Sr2NiRuIn4 (Amm2); r2SCAN meta-GGA; number of 3d electrons per nickel atom in filled states: 9.0; occupied Ni 3d band centre relative to E_F: -1.42 eV; number of 4d electrons per ruthenium atom in filled states: 7.7; occupied Ru 4d band centre relative to E_F: -1.44 eV; number of 5s electrons per indium atom in filled states: 1.3; occupied In 5s band centre relative to E_F: -5.60 eV
LuAu4 (I4/m); r2SCAN meta-GGA; number of 5d electrons per lutetium atom in filled states: 2.4; occupied Lu 5d band centre relative to E_F: -3.49 eV; number of 4f electrons per lutetium atom in filled states: 14; occupied Lu 4f band centre relative to E_F: -5.05 eV; number of 5d electrons per gold atom in filled states: 9.7; occupied Au 5d band centre relative to E_F: -4.70 eV
NpRu2Si2 (I4/mmm); r2SCAN meta-GGA; number of 6d electrons per neptunium atom in filled states: 2.4; occupied Np 6d band centre relative to E_F: -3.10 eV; number of 5f electrons per neptunium atom in filled states: 4.0; occupied Np 5f band centre relative to E_F: -0.90 eV; number of 4d electrons per ruthenium atom in filled states: 7.5; occupied Ru 4d band centre relative to E_F: -2.62 eV
Ca5GeBi2 (Pnma); r2SCAN+rVV10; number of 6p electrons per bismuth atom in filled states: 4.9; occupied Bi 6p band center relative to the valence band maximum: -1.69 eV
Mg2AuGa (P2_1/m); r2SCAN meta-GGA; number of 5d electrons per gold atom in filled states: 9.7; occupied Au 5d band centre relative to E_F: -5.34 eV; number of 4s electrons per gallium atom in filled states: 1.6; occupied Ga 4s band centre relative to E_F: -6.44 eV; number of 4p electrons per gallium atom in filled states: 3.3; occupied Ga 4p band centre relative to E_F: -2.90 eV
RbScHBP2O9 (P-1); r2SCAN meta-GGA; number of 2p electrons per boron atom in filled states: 1.1; occupied B 2p band center relative to the valence band maximum: -6.49 eV; number of 3p electrons per phosphorus atom in filled states: 1.1; occupied P 3p band center relative to the valence band maximum: -5.07 eV; number of 2p electrons per oxygen atom in filled states: 5.0; occupied O 2p band center relative to the valence band maximum: -2.79 eV
CuMnPu2O8 (Cmmm); r2SCAN+U; number of 5f electrons per plutonium atom in filled states: 4.7; occupied Pu 5f band center relative to the valence band maximum: -1.98 eV; number of 2p electrons per oxygen atom in filled states: 4.7; occupied O 2p band center relative to the valence band maximum: -3.12 eV
C6H7IN2S (P-1); r2SCAN+rVV10; number of 3p electrons per sulfur atom in filled states: 4.3; occupied S 3p band center relative to the valence band maximum: -1.64 eV; number of 5p electrons per iodine atom in filled states: 5.7; occupied I 5p band center relative to the valence band maximum: -0.73 eV
Ti6Fe5Ge (Immm); r2SCAN meta-GGA; number of 3d electrons per titanium atom in filled states: 2.9; occupied Ti 3d band centre relative to E_F: -1.94 eV; number of 3d electrons per iron atom in filled states: 6.9; occupied Fe 3d band centre relative to E_F: -2.06 eV; number of 4s electrons per germanium atom in filled states: 1.4; occupied Ge 4s band centre relative to E_F: -9.46 eV
FeN4 (iron tetranitride) (C2/m); r2SCAN meta-GGA; number of 3d electrons per iron atom in filled states: 6.5; occupied Fe 3d band centre relative to E_F: -2.46 eV; number of 2p electrons per nitrogen atom in filled states: 2.9; occupied N 2p band centre relative to E_F: -6.74 eV
RhBi2 (P-1); r2SCAN+rVV10; number of 4d electrons per rhodium atom in filled states: 8.5; occupied Rh 4d band centre relative to E_F: -2.54 eV; number of 6s electrons per bismuth atom in filled states: 1.8; occupied Bi 6s band centre relative to E_F: -10.99 eV; number of 6p electrons per bismuth atom in filled states: 3.0; occupied Bi 6p band centre relative to E_F: -3.13 eV
NdCuS2 (P2_1/c); r2SCAN meta-GGA; number of 5d electrons per neodymium atom in filled states: 1.9; number of 3d electrons per copper atom in filled states: 9.7; occupied Cu 3d band center relative to the valence band maximum: -2.04 eV; number of 3p electrons per sulfur atom in filled states: 4.8; occupied S 3p band center relative to the valence band maximum: -3.23 eV
La3Ir2Pd2Sn4 (Immm); r2SCAN meta-GGA; number of 4d electrons per palladium atom in filled states: 9.3; occupied Pd 4d band centre relative to E_F: -3.06 eV; number of 5s electrons per tin atom in filled states: 1.3; occupied Sn 5s band centre relative to E_F: -7.81 eV; number of 5p electrons per tin atom in filled states: 2.8; occupied Sn 5p band centre relative to E_F: -2.73 eV
V6CrGe (Amm2); r2SCAN meta-GGA; number of 3d electrons per vanadium atom in filled states: 4.0; occupied V 3d band centre relative to E_F: -1.44 eV; number of 3d electrons per chromium atom in filled states: 5.2; occupied Cr 3d band centre relative to E_F: -1.53 eV; number of 4s electrons per germanium atom in filled states: 1.3; occupied Ge 4s band centre relative to E_F: -9.72 eV
K2Ca6Si4O15 (P2/c); r2SCAN meta-GGA; number of 3p electrons per potassium atom in filled states: 6.0; occupied K 3p band center relative to the valence band maximum: -11.48 eV; number of 3p electrons per silicon atom in filled states: 0.9; occupied Si 3p band center relative to the valence band maximum: -3.40 eV; number of 2p electrons per oxygen atom in filled states: 5.3; occupied O 2p band center relative to the valence band maximum: -1.88 eV
Ag7Au2 (P-31m); r2SCAN meta-GGA; number of 4d electrons per silver atom in filled states: 9.9; occupied Ag 4d band centre relative to E_F: -4.72 eV; number of 5d electrons per gold atom in filled states: 9.8; occupied Au 5d band centre relative to E_F: -4.31 eV
Mg4ZrZn5 (P4/mmm); r2SCAN meta-GGA; number of 4d electrons per zirconium atom in filled states: 3.7; occupied Zr 4d band centre relative to E_F: -1.70 eV; number of 3d electrons per zinc atom in filled states: 10; occupied Zn 3d band centre relative to E_F: -7.64 eV
La3Ni2Cu9 (Immm); r2SCAN meta-GGA; number of 3d electrons per copper atom in filled states: 9.7; occupied Cu 3d band centre relative to E_F: -3.12 eV
C5H12N8O8 (I-4); r2SCAN+rVV10; number of 2p electrons per carbon atom in filled states: 2.9; occupied C 2p band center relative to the valence band maximum: -4.74 eV; number of 1s electrons per hydrogen atom in filled states: 0.6; occupied H 1s band center relative to the valence band maximum: -5.64 eV; number of 2p electrons per oxygen atom in filled states: 4.4; occupied O 2p band center relative to the valence band maximum: -2.70 eV
C14H11F6N2OP (P-1); r2SCAN+rVV10; number of 2p electrons per oxygen atom in filled states: 4.6; occupied O 2p band center relative to the valence band maximum: -3.49 eV; number of 2p electrons per nitrogen atom in filled states: 3.0; occupied N 2p band center relative to the valence band maximum: -6.61 eV; number of 2p electrons per fluorine atom in filled states: 5.6; occupied F 2p band center relative to the valence band maximum: -4.97 eV
La7Ni16 (I-42m); r2SCAN meta-GGA; number of 5d electrons per lanthanum atom in filled states: 2.5; occupied La 5d band centre relative to E_F: -2.76 eV; number of 4f electrons per lanthanum atom in filled states: 0.3; occupied La 4f band centre relative to E_F: -1.90 eV; number of 3d electrons per nickel atom in filled states: 8.9; occupied Ni 3d band centre relative to E_F: -1.87 eV
AgAu4Sn (C2/m); r2SCAN meta-GGA; number of 5p electrons per tin atom in filled states: 2.9; occupied Sn 5p band centre relative to E_F: -4.36 eV
Hf2CoCuSn2 (P3m1); r2SCAN meta-GGA; number of 5d electrons per hafnium atom in filled states: 3.2; occupied Hf 5d band centre relative to E_F: -2.82 eV; number of 3d electrons per cobalt atom in filled states: 8.0; occupied Co 3d band centre relative to E_F: -1.89 eV; number of 3d electrons per copper atom in filled states: 9.7; occupied Cu 3d band centre relative to E_F: -4.23 eV
C28H24N2S2 (P-1); r2SCAN+rVV10; number of 2p electrons per carbon atom in filled states: 2.8; occupied C 2p band center relative to the valence band maximum: -5.02 eV; number of 1s electrons per hydrogen atom in filled states: 0.7; occupied H 1s band center relative to the valence band maximum: -6.03 eV; number of 2p electrons per nitrogen atom in filled states: 3.3; occupied N 2p band center relative to the valence band maximum: -4.00 eV